r²SCAN predicts that Nb2Rh5Pt5 (C2/m) has an energy above hull of 5 meV/atom, a cohesive energy of 6.19 eV/atom, a states at Fermi level of 0.85 per eV per atom, an unenhanced Sommerfeld coefficient of 24.0 mJ/(mol K²), a density of 15.58 g/cm³ and a formation energy with spin-orbit coupling of -0.476 eV/atom.